| Formula | Space group | Case | Theory | Remark | Top optical phonon [cm-1] |
|---|---|---|---|---|---|
| orthorhombic CaHf2O6Pb | Imm2 | - | SevenNet-0 (machine-learned potential) | without LO-TO splitting | 772 |
| orthorhombic Sc2TiZn3 | Cmmm | - | DFT-PBEsol | without LO-TO splitting | 257 |
| VRhSn | F-43m | - | DFT-PBEsol | without LO-TO splitting | 230 |
| PtNiTe4 | C2/m | - | r²SCAN+D3(BJ) | without LO-TO splitting | 224 |
| trigonal F6GaLiSn | P312 | - | DFT-r2SCAN | without LO-TO splitting | 533 |
| trigonal Ba3O2Te | P-3m1 | - | MACE-MPA-0 (machine-learned potential) | without LO-TO splitting | 320 |
| tetragonal CoIn2Ir | P4/mmm | - | MACE-MPA-0 (machine-learned potential) | without LO-TO splitting | 182 |
| Ag2TeI6 | R-3 | - | HSE06+D3 | without LO-TO splitting | 158 |
| trigonal CdMg2Se4Zn | P3m1 | - | DFT-PBEsol | without LO-TO splitting | 314 |
| tetragonal AlCuV2 | P4/mmm | - | DFT-HSE06 | without LO-TO splitting | 369 |
| trigonal BiMoO6Sc | P-31c | - | DFT-r2SCAN | has imaginary modes; without LO-TO splitting | 747 |
| monoclinic Ca2HfO6Ru | P21/c | - | PBEsol+U | without LO-TO splitting | 778 |
| tetragonal Ir2PtTi3 | P4/mmm | +2.4% biaxial strain parallel to (001), zero out-of-plane strain | DFT-PBEsol | without LO-TO splitting | 285 |
| orthorhombic Cu5Hg | Amm2 | - | DFT-PBEsol | without LO-TO splitting | 227 |
| orthorhombic BaN2O2Si2 | Pbcn | - | DFT-r2SCAN | has imaginary modes; without LO-TO splitting | 1092 |
| trigonal AsB3InN3 | P3m1 | - | DFT-r2SCAN | without LO-TO splitting | 1467 |
| rhombohedral bismuth(III) oxide (Bi2O3) | R-3c | - | DFT-r2SCAN | has imaginary modes; without LO-TO splitting | 534 |
| trigonal CsF6LiZn | P312 | lattice fixed to that of CsLiHgF6 | DFT (LDA) | without LO-TO splitting | 449 |
| rhombohedral F6FrRu | R-3 | - | DFT-r2SCAN | without LO-TO splitting | 647 |
| rhombohedral LiLuSSe | R-3m | - | DFT-PBEsol | without LO-TO splitting | 332 |
| tetragonal GaIn3Sb4 | P-4m2 | - | DFT-PBEsol | without LO-TO splitting | 201 |
| orthorhombic HfO8SiTi2 | Immm | - | SevenNet-0+D3(BJ) (machine-learned potential) | without LO-TO splitting | 838 |
| InGa5Sb6 | R3 | - | PET-OMAD-S (machine-learned potential) | without LO-TO splitting | 213 |
| hexagonal AsHf2NiP | P63/mmc | - | DFT-PBEsol | without LO-TO splitting | 430 |
| orthorhombic CuHfS4Y | Imma | - | DFT-r2SCAN | without LO-TO splitting | 356 |
| orthorhombic Hg3Se3TeZn | Pmm2 | - | DFT-PBEsol | without LO-TO splitting | 191 |
| orthorhombic CaRh2YZn | Imm2 | - | DFT-r2SCAN | without LO-TO splitting | 229 |
| ZnInTiF6 | C2/c | - | r²SCAN+U | has imaginary modes; without LO-TO splitting | 540 |
| tetragonal FrHgLiS2 | I-4m2 | - | DFT-r2SCAN | without LO-TO splitting | 292 |
| BaFeAsF | P4/nmm | - | DFT-r2SCAN | without LO-TO splitting | 276 |
| RbVOF3 | Pbam | - | r²SCAN+U | without LO-TO splitting | 1040 |
| alpha-sodium trioxovanadate(V) | C2/c | - | DFT-r2SCAN | without LO-TO splitting | 993 |